Computed values

DFT (r2SCAN) predicts that the point defect $\mathrm{C_{i}}$ in rhombohedral Sc$_{5}$Zr$_{3}$N$_{8}$ [R$\bar{3}$m] has a binding energy E$_{b}$ of one inserted C atom of -4.49 eV, a volume change on inserting one C atom of 12.5 Å^3 and a net spin moment change of the simulation cell after inserting one carbon atom of 0.00 μ_B.

DFT (r2SCAN) predicts that the point defect $\mathrm{C_{i}}$ in rhombohedral Mg$_{2}$Ni$_{3}$Ge [R$\bar{3}$m] has a binding energy E$_{b}$ of one inserted C atom of -2.36 eV, a volume change on inserting one C atom of 10.2 Å^3 and a net spin moment change of the simulation cell after inserting one carbon atom of 0.00 μ_B.

DFT (r2SCAN) gives interstitial C in Ta3W [Immm] (remark: sensitive to the k-mesh) a binding energy E$_{b}$ of one inserted C atom of 0.78 eV.